Computed values

formula  space group  theory  bare plasma frequency ω_pl [eV]  root-mean-square Fermi velocity [×10⁵ m/s]  figure of merit ρ_0λ [×10⁻¹⁶ Ω m²]  minimum plasma energy ħω_p [eV]  maximum plasma frequency [eV]  ρλ product along the best axis [×10⁻¹⁶ Ω m²]
Ni2Pt  C2/m, #12  DFT (r2SCAN)  6.01  3.72  6.60  5.77  6.27  6.14
NiRu2Ir6  C2/m, #12  DFT (r2SCAN)  5.21  3.99  7.99  4.87  5.37  7.38
Ta3C  Pmmn  DFT (r2SCAN)  3.87  4.89  16.9  2.86  4.94  10.7
Ru2PdGa4  I4/mmm, #139  DFT (r2SCAN)  4.91  6.03  13.5  4.55  5.07  13.1
Rb2NaZnBi2  Ibam  r2SCAN+rVV10  1.35  2.18  64.6  0.68  1.59  45.3
Rh2IrO6  P42/mnm, #136  DFT (r2SCAN)  2.53  2.43  20.1  1.75  2.84  16.5
VMo2Si  Ama2  DFT (r2SCAN)  4.29  4.64  12.6  4.11  4.59  11.1
HfTiC  P3m1, #156  DFT (r2SCAN)  3.58  3.63  14.8  2.57  3.99  12.0
Zr2Pt2Au  P4/mbm, #127  DFT (r2SCAN)  4.24  4.61  13.6  3.63  5.25  10.2
YMg2P2  P-3m1, #164  DFT (r2SCAN)  3.96  6.65  21.2  0.77  4.82  14.3
TiTa2Se6  C2/m, #12  r2SCAN+rVV10  3.78  5.31  18.8  1.17  4.70  11.9
Ca2TiIr3Ge4  P-4m2, #115  DFT (r2SCAN)  4.31  4.81  13.6  2.19  5.05  10.1
Sc2MgTiC  P4/mmm, #123  DFT (r2SCAN)  1.83  2.01  32.0  1.60  2.21  21.8
Zr9S2  I41/amd, #141  DFT (r2SCAN)  1.27  1.19  39.3  1.25  1.31  37.3
Ca2Pt2Ag  Immm  DFT (r2SCAN)  4.55  7.31  18.8  3.76  5.52  13.9
BaPdAuSn2  P4/nmm, #129  DFT (r2SCAN)  4.29  6.09  17.8  2.46  4.96  13.2
Y5Rh4Au  P4/mmm, #123  DFT (r2SCAN)  4.44  5.73  15.6  4.41  4.52  14.6
Pd4Zn5Al  C2/m, #12  DFT (r2SCAN)  6.95  9.68  10.3  6.00  7.46  8.75
FeCo3Ge  Cmcm, #63  DFT (r2SCAN)  5.68  5.26  10.4  5.00  6.15  8.07
Sr2Cu2Ga  C2/c, #15  DFT (r2SCAN)  2.87  3.68  24.2  2.27  3.70  15.4
Mg5Zr  P-1  DFT (r2SCAN)  4.23  5.05  14.9  3.62  4.92  11.5
Sc4PdIn3  P4/mmm  DFT (r2SCAN)  3.68  4.15  16.7  2.89  4.02  14.2
FePd5As  P4/mmm, #123  DFT (r2SCAN)  2.76  4.23  30.2  2.49  2.89  25.7
Bi5S7  C2/m, #12  r2SCAN+rVV10  2.59  4.52  36.5  1.20  3.40  24.6
Hf2Cd  I4/mmm, #139  DFT (r2SCAN)  3.70  4.56  17.4  3.45  3.82  15.6
Ni5Pt2Ga2  C2/m, #12  DFT (r2SCAN)  4.42  3.35  11.2  3.76  4.78  9.49
La4AgAl  P21/m  DFT (r2SCAN)  2.34  2.39  23.1  2.10  2.53  19.8
Pd6CuIn  P4/mmm, #123  DFT (r2SCAN)  5.26  4.26  9.20  5.23  5.27  9.04
Y2IrSi2  C2/m, #12  DFT (r2SCAN)  2.33  3.36  32.5  1.92  2.62  24.3
Mo2Pd3  I4/mmm, #139  DFT (r2SCAN)  4.82  3.69  9.15  4.63  4.91  8.72
La3Pt2Au3  Cmcm, #63  DFT (r2SCAN)  2.82  3.92  25.9  1.81  3.53  17.7
Y2CoRhGa  Imm2, #44  DFT (r2SCAN)  3.42  3.96  18.8  2.69  4.31  13.8